DFT results

Ru₃Pr₂Ge₅ (Ibam)
functional: r²SCAN
wavelength (dip in reflectance): 450 nm
reflectance (dip in reflectance): 41 %